Formula & Symmetry & Case & Functional & Result \\
\hline
monoclinic KEuSe$_2$O$_6$ & #15 & - & DFT-r2SCAN & net magnetization 0.60 Bohr magnetons per atom \\
Sn2Te5 & C2/m & holes & HSE06 with spin–orbit coupling & 300 K Seebeck coefficient when doped to 1e+18 carriers per cubic centimeter 298 μV/K; 300 K Seebeck coefficient when doped to 1e+19 carriers per cubic centimeter 124 μV/K; 300 K Seebeck coefficient when doped to 1e+20 carriers per cubic centimeter 32 μV/K \\
tetragonal Zn$_8$Y & #139 & - & DFT-r2SCAN & unscreened free-electron (Drude) plasma energy 5.51 eV; minimum unscreened ħω_p over polarizations 4.73 eV; first (lowest) plasmon energy 13.01 eV; −ε$_1$/ε$_2$ at 633 nm 0.87; absorptance averaged over the solar spectrum in the opaque limit 25 %; visible light transmittance of a 10 nm film 16 % \\
monoclinic Sn$_3$Au$_8$Sr$_2$Ba & #12 & - & DFT-r2SCAN & average Bader charge of Ba 1.36 e; average Bader charge of Sr 1.46 e; average Bader charge of Au -0.71 e; average Bader charge of Sn 0.46 e \\